orthorhombic Sr$_{2}$La$_{2}$O$_{5}$ [Cmce, no. 64] by PBEsol → net magnetic moment 0.00 μB/formula unit
orthorhombic Pt$_{4}$Si [Cmmm, no. 65] by LDA → net magnetic moment 0.00 μB/formula unit
triclinic Cd$_{15}$MnSi$_{16}$N$_{32}$ [P1, no. 1] by r2SCAN (remark: the magnetic order is undecided) → net magnetic moment 5.00 μB/formula unit
orthorhombic FeBiCl [Pmn2$_{1}$, no. 31] by PBE (remark: another spin order may be lower) → net magnetic moment 2.68 μB/formula unit